- ScMg$_5$Pt$_6$Sn$_3$ [P3m1, no. 156]: GGA-PBE total spin moment 0.00 μB/formula unit
- Sc$_4$Mg$_3$In [I4/mmm, no. 139]: r²SCAN total spin moment 0.00 μB/formula unit
- Tl$_2$Bi$_2$SnO$_6$ [P-3, no. 147]: r²SCAN+rVV10 total spin moment 0.00 μB/formula unit
- CaSnGeO$_5$ [P-1, no. 2]: r²SCAN total spin moment 0.00 μB/formula unit
- SrMnSb2 [P4/nmm]: HSE06 total spin moment 0.00 μB/formula unit
- CoPt$_2$In$_3$ [P-3m1, no. 164]: GGA-PBEsol (remark: another spin order may be lower) total spin moment 1.15 μB/formula unit
- Mg$_5$GaSn [P4/mmm, no. 123]: r²SCAN total spin moment 0.00 μB/formula unit
- Li2Au3Zn2 [I213]: GGA-PBE total spin moment 0.00 μB/formula unit
- BaInAlSi [P1, no. 1]: r²SCAN total spin moment 0.00 μB/formula unit
- Cs$_2$TlNiF$_6$ [Fm-3m, no. 225]: HSE06 (remark: another spin order may be lower) total spin moment 1.0 μB/formula unit
- LuFeAl$_2$ [Cmcm, no. 63]: r²SCAN total spin moment 2.1 μB/formula unit
- PdAuSb$_3$ [Pm, no. 6]: r²SCAN total spin moment 0.00 μB/formula unit
- BiNbO$_3$ [P-1, no. 2]: r²SCAN+rVV10 total spin moment 0.00 μB/formula unit
- Ti$_2$As [I4/mmm, no. 139]: r²SCAN total spin moment 0.00 μB/formula unit
- YbCr2Si2 [I4/mmm]: GGA-PBEsol total spin moment 0.38 μB/formula unit
- VFe2Si [Fm-3m]: SCAN (remark: other calculations of this phase find no net moment) total spin moment 0.90 μB/formula unit
- NiPtF$_6$ [R-3, no. 148]: PBE+U total spin moment 2.0 μB/formula unit
- BaPdGe [P213]: r²SCAN total spin moment 0.00 μB/formula unit
- Cs5KAsI3 [P21/c]: r²SCAN total spin moment 0.00 μB/formula unit
- Si$_2$Sb$_2$Te [P2/c, no. 13]: r²SCAN+rVV10 total spin moment 0.00 μB/formula unit
- Li3FeV(P2O7)2 [P1]: r²SCAN+U total spin moment 6.00 μB/formula unit
- Co4Pt5Cu [P4/mmm]: GAM (remark: another spin order may be lower) total spin moment 10.16 μB/formula unit
- Mn2Fe3Co2 [Cm]: GGA-PBEsol (remark: another spin order may be lower) total spin moment 11.89 μB/formula unit
- B1 NbC: r²SCAN+rVV10 total spin moment 0.00 μB/formula unit
- VSnO2 [R-3m]: LDA+U (remark: other calculations of this phase find no net moment) total spin moment 2.00 μB/formula unit
- LiSbS [P4/nmm, no. 129]: r²SCAN+rVV10 total spin moment 0.00 μB/formula unit
- K$_2$BaS$_2$ [P-3m1, no. 164]: r²SCAN total spin moment 0.00 μB/formula unit
- KTiPBr [R3m, no. 160]: r²SCAN (remark: another spin order may be lower) total spin moment 1.00 μB/formula unit
- Na$_3$Ba$_2$UO$_6$ [C2/m, no. 12]: r²SCAN+U total spin moment 1.00 μB/formula unit
- KCr$_3$Te$_3$ [P6$_3$/m, no. 176]: GGA-PBE total spin moment 0.00 μB/formula unit
- Fe$_3$Co$_2$PtNi$_6$ [Pm, no. 6]: GGA-PBEsol (remark: another spin order may be lower) total spin moment 15.04 μB/formula unit
- V$_2$Ag$_3$Au$_5$ [Amm2, no. 38]: BEEF-vdW (remark: another spin order may be lower) total spin moment 4.43 μB/formula unit